First-principles data

We ran HSE06 with r²SCAN's spin-orbit shift on SnSe on PbI2 and found that its computed bandgap of the bottom layer is 2.54 eV and its computed bandgap of the top layer is 1.51 eV.
We ran HSE06 with r²SCAN's spin-orbit shift on SnS/Mo0.75W0.25Se2 bilayer and found that its computed bandgap of the bottom layer is 1.78 eV and its computed bandgap of the top layer is 2.13 eV.
We ran HSE06 with r²SCAN's spin-orbit shift on MgCl2/MoO3 bilayer and found that its computed bandgap of the bottom layer is 3.04 eV and its computed bandgap of the top layer is 7.44 eV.
When GeSe on TiNBr is calculated with HSE06 with r²SCAN's spin-orbit shift (remark: unreliable, as it has next to no gap), the computed bandgap of the bottom layer is 1.597 eV and the computed bandgap of the top layer is 1.819 eV.